First-principles data

Formula  Space group  Functional  Remark  Total spin moment [μB/formula unit]
monoclinic Lu4Al2O9  -  hybrid DFT (HSE06)  -  0.00
Mn5Pd4Sn3  I4/mmm, #139  DFT (r2SCAN)  the magnetic order is undecided  4.27
CuCdPtTiO6  P222_1, #17  r²SCAN+rVV10  -  0.00
(SO2)(SF3)(SO3F)  P1, #1  r²SCAN+D4  -  0.00
CrSb3Se6S2  C2/m  r²SCAN+rVV10  another spin order may be lower  2.16
MnFe2CoNi6  P21/m  hybrid DFT (HSE06)  another spin order may be lower  16.69
Co2N  P-31m, #162  DFT (r2SCAN)  -  0.00
Nb5CuSn4  P4/mmm, #123  r²SCAN+rVV10  -  0.00
Gd8Ti4O19  P-1, #2  DFT (r2SCAN)  the magnetic order is undecided  0.00
VI3O9  P6_3, #173  PBE+U  another spin order may be lower  2.00
LaRh3ZnSi  P-6m2, #187  DFT (PBEsol)  -  0.00
Zr2Fe3Co  R-3m, #166  r²SCAN+rVV10  -  6.94
RbPtFeF5  Imma, #74  DFT (r2SCAN)  -  0.00
LaMg2H7  P41212  DFT (r2SCAN)  -  0.00
SrGa2As2O7  Pnma, #62  DFT (r2SCAN)  -  0.00
InGa32Al15O72  P3, #143  DFT (r2SCAN)  -  0.00
CoAl6Si2  P-62m, #189  DFT (r2SCAN)  -  0.00
FeCoP2S6  C2, #5  rev-vdW-DF2  another spin order may be lower  5.0
ZrFeSn2  Cmmm, #65  DFT (r2SCAN)  the magnetic order is undecided  2.65
SrAuGa  P2_13, #198  DFT (r2SCAN)  -  0.00
FeSnPb  Ima2, #46  DFT (r2SCAN)  another spin order may be lower  2.17
Rb2Y2PaTe6  C2/m, #12  r²SCAN+rVV10  -  1.00
perovskite ScVO3  -  DFT-LDA  other calculations of this phase find no net moment  2.0
Mg2MnF6  P4_2/mnm, #136  r²SCAN+U  the magnetic order is undecided  5.00
AgNi2F6  P21/c  r²SCAN+rVV10  -  0.00
ZrNiAl5  P4/mmm, #123  DFT (PBEsol)  -  0.00
PRhF6  R-3, #148  N12  another spin order may be lower  2.0
ikunolite (Bi4S3)  R-3m  DFT (r2SCAN)  -  0.00
Na2Er(CO3)(PO4)  P21/m  PBE0  4f moments left out  0.00
Ba2TbNbO6  I4/m, #87  DFT (r2SCAN)  4f moments left out  0.00
TlTaB2O6  Ama2, #40  DFT (r2SCAN)  -  0.00
BeGa2O4  Pnma, #62  DFT (r2SCAN)  -  0.00